crystal; space group; theory; remark; result
Ti5NiSb2; I4/mcm; PBEsol; -; "volume of the conventional unit cell (Z = 4) 533.8 Å³; volume per atom 16.68 Å³"
ordered CdTe0.75S0.25; P-43m; PBE; -; volume of the conventional unit cell (8 atoms) 269.1 Å³
TiSe2; Fd-3m; CHGNet 0.3.0 (machine-learned potential); -; volume of the conventional unit cell (Z = 16) 1119 Å³
stannite Cu2CdSiTe4; I-42m; PBEsol; -; "volume of the conventional unit cell 437.7 Å³; number of formula units Z 2; volume per atom 27.36 Å³"
BaPtP; P213; PBE; -; "volume of the conventional unit cell 292.3 Å³; number of atoms in the cell 12"
C8H18O12U; P-1; r²SCAN+rVV10; -; volume of the conventional unit cell (39 atoms) 359.2 Å³
CuPt-ordered InP0.5As0.5; -; PET-OMAD-S (machine-learned potential); -; volume of the conventional unit cell (hexagonal axes, 12 atoms) 321.5 Å³
wurtzite ZnS; P6_3mc; PBEsol; -; "volume of the conventional unit cell 76.83 Å³; number of atoms in the cell 4; volume per atom 19.21 Å³"
Li2PdAs2; P2_1/c; r2SCAN; -; volume of the conventional unit cell (10 atoms) 171.2 Å³
LiSrP; Pnma; PBEsol; -; "volume of the conventional unit cell 252.3 Å³; number of atoms in the cell 12"
WBO4; I4_1/amd; r²SCAN+U; -; "volume of the conventional unit cell 213.4 Å³; number of atoms in the cell 24; volume per atom 8.890 Å³"
tetragonal BaTiO3; -; AM05; -; "volume of the conventional unit cell 63.81 Å³; number of atoms in the cell 5; volume per atom 12.76 Å³"
Hg4Sb2ONF12; F-43m; r²SCAN+rVV10; -; "volume of the conventional unit cell (80 atoms) 1132 Å³; volume per atom 14.15 Å³"
Fe2V2O7; P-1; r2SCAN; -; volume of the conventional unit cell (22 atoms) 223.5 Å³
B2NP; P-4m2; PET-OMAD-S (machine-learned potential); -; "volume of the conventional unit cell 34.62 Å³; number of formula units Z 1"
tungstenite (WS2); P6_3/mmc; GFN1-xTB (tight binding); doubtful: it relaxed to a cell whose proportions differ from the given one's by over 8%; "volume of the conventional unit cell 102.5 Å³; number of atoms in the cell 6"